First-principles data

EuMnOTe2 (C2/m); r2SCAN meta-GGA; DOS at the Fermi level (SOC included) 1.09 per eV per atom
PtCuTe4 (P2/m, No. 10); r2SCAN+rVV10; DOS at the Fermi level (SOC included) 0.58 per eV per atom
SnGa5Ba5 (P-6m2, No. 187); r2SCAN meta-GGA; DOS at the Fermi level (SOC included) 0.45 per eV per atom
Pt2HfScLa (I-4m2, No. 119); r2SCAN meta-GGA; DOS at the Fermi level (SOC included) 0.80 per eV per atom; binding energy per atom relative to free atoms (SOC included) 5.89 eV per atom
Mn7W6 (R-3m, No. 166); r2SCAN meta-GGA; DOS at the Fermi level (SOC included) 0.71 per eV per atom; binding energy per atom relative to free atoms (SOC included) 5.14 eV per atom
Ba5Pt2Au2 (Cmce); r2SCAN meta-GGA; DOS at the Fermi level (SOC included) 0.50 per eV per atom
W5V2 (C2/m, No. 12); r2SCAN meta-GGA; DOS at the Fermi level (SOC included) 0.41 per eV per atom; binding energy per atom relative to free atoms (SOC included) 6.83 eV per atom
CsCl-type HgCa; r2SCAN meta-GGA; DOS at the Fermi level (SOC included) 0.57 per eV per atom
VFe2Te3 (P21/m, No. 11); r2SCAN+rVV10; DOS at the Fermi level (SOC included) 0.17 per eV per atom
Fe2Gd2I (P63/mmc, No. 194); r2SCAN meta-GGA; DOS at the Fermi level (SOC included) 0.63 per eV per atom
SnPd9Mg2 (P4/mmm, No. 123); r2SCAN meta-GGA; DOS at the Fermi level (SOC included) 0.87 per eV per atom
Hf2AsTe2 (R-3m, No. 166); r2SCAN+rVV10; DOS at the Fermi level (SOC included) 0.30 per eV per atom
Ga4NiHf (Cmcm, No. 63); r2SCAN meta-GGA; DOS at the Fermi level (SOC included) 0.32 per eV per atom
ZnSbN (Cm, No. 8); r2SCAN+rVV10; DOS at the Fermi level (SOC included) 0.18 per eV per atom
Al16Pt3Sc4 (P4/mmm, No. 123); r2SCAN meta-GGA; DOS at the Fermi level (SOC included) 0.20 per eV per atom; binding energy per atom relative to free atoms (SOC included) 4.53 eV per atom
InAuAgSc (F-43m, No. 216); r2SCAN meta-GGA; DOS at the Fermi level (SOC included) 0.40 per eV per atom